Crystal  Space group  Method  Result
BaAsO3  Fm-3m  SevenNet-l3i5 (machine-learned potential)  conventional cell volume 548.3 Å³; number of atoms in the cell 40; volume per atom 13.71 Å³
indium gallium oxide InGaO3  R3c  DFT (PBEsol)  conventional cell volume (hexagonal axes) 331.9 Å³; number of formula units Z 6; volume per atom 11.06 Å³
SnGe3Si6  Imm2  r2SCAN meta-GGA  volume of the conventional unit cell 442.0 Å³; number of atoms in the cell 20; volume per atom 22.10 Å³
beryllium cadmium telluride BeCd4Te5  I-4  DFT-LDA  unit cell volume (Z = 2) 597.7 Å³; volume per atom 29.89 Å³
Sr2MgWO6  I4/m  DFT-LDA  cell volume V 239.6 Å³; number of formula units Z 2
scandium nickel telluride Sc3Ni2Te2  P-3m1  r2SCAN meta-GGA  unit cell volume 147.6 Å³; number of atoms in the cell 7
intermetallic HfFeNi6  P4/mmm  DFT (PBEsol)  unit cell volume 92.36 Å³; number of atoms in the cell 8
TiO2  Fd-3m  DFT (PBEsol)  cell volume V (24 atoms) 580.4 Å³
calcium titanium oxide CaTiO2  R-3m  r²SCAN+U  volume of the unit cell (hexagonal axes, 12 atoms) 143.8 Å³
GaAlAsN  Cm  PET-OMAD-S (machine-learned potential)  unit cell volume (Z = 6) 376.6 Å³
gallium aluminum antimonide GaAl2Sb3  Pmn2_1  r2SCAN meta-GGA  conventional cell volume (Z = 2) 351.1 Å³
intermetallic ZrAg5Sn2  Pmm2  vdW-DF-C09  unit-cell volume (8 atoms) 152.4 Å³
Sr2SmCu2NbO8  I4/mcm  r²SCAN+U  unit cell volume (56 atoms) 700.6 Å³
berndtite (SnS2)  P-3m1  HSEsol  volume of the unit cell 71.10 Å³; number of formula units Z 1
calcium bismuth oxide Ca2BiO4  Pbam  r2SCAN meta-GGA  cell volume V (Z = 2) 200.2 Å³
praseodymium indium selenide PrInSe2  Amm2  DFT (PBEsol)  conventional cell volume (8 atoms) 195.9 Å³
GaNb4S8  F-43m  DFT (PBEsol)  cell volume V (52 atoms) 976.6 Å³
nickel scandium neptunium oxide NiSc2NpO8  C2/m  r²SCAN+U  unit cell volume (Z = 2) 289.0 Å³; volume per atom 12.04 Å³
RbSbS3  Pbcm  r²SCAN+rVV10  unit cell volume 609.4 Å³; number of atoms in the cell 20; volume per atom 30.47 Å³
intermetallic LuGa2  P6/mmm  DFT (PBEsol)  volume of the conventional unit cell 55.11 Å³; number of formula units Z 1; volume per atom 18.37 Å³
potassium iron gallium telluride K2FeGaTe4  I-42m  r²SCAN+rVV10  volume of the conventional unit cell (Z = 2) 500.2 Å³; volume per atom 31.26 Å³
strontium zinc iron oxide Sr3ZnFe2O6  P4/mmm  DFT-LDA  volume of the conventional unit cell (12 atoms) 149.5 Å³
hafnium tungsten carbide HfWC  P31m  HSE06 hybrid DFT  volume of the unit cell 124.9 Å³; number of atoms in the cell 9
HfGeO4  P-4m2  PET-MAD-S 1.6 (machine-learned potential)  unit cell volume 63.62 Å³; number of formula units Z 1